formula  symmetry  functional  inverse volume compressibility [GPa]  expt.
F1 In1 O3 Se1  P2₁/m  r²SCAN  74.5  -
Bi2 Ge2 La5  Cmce  r2SCAN+rVV10  48.8  -
intermetallic Ba₆SrCa₅  Cmmm  r²SCAN  11.5  -
chalcopyrite copper aluminum sulfide  -  r²SCAN  88.3  bulk modulus 94 GPa (chalcopyrite)
F2 Mn1 O1  P2₁/c  r2SCAN+U  33.1  -
La5MgAl4  P4/mmm  r²SCAN  45.9  -
iron silicide (Fe₁₃Si₃)  Pm3̄m  r²SCAN  162  -
Mg2 O1 Se1  Pmmn  r²SCAN  88.7  -
intermetallic ZrRu₆Ga₅  Cmmm  r²SCAN  216  -
MgTi5O10  P21/m  r2SCAN+U  182  -
K4BaV6O18  R3c  r²SCAN  28.3  -
Ba3 Bi2 S4 Te2  R3̄m  r2SCAN+rVV10  35.7  -
Ba1 N1 O1 Y1  Pca2₁  r²SCAN  64.2  -
lanthanum copper silicide (La₄CuSi₃)  Pmm2  r²SCAN  58.5  -
Y8PtIn3  P63mc  r²SCAN  56.3  -
Ag2 F2 Ge1 O2  C2/m  r²SCAN  90.0  -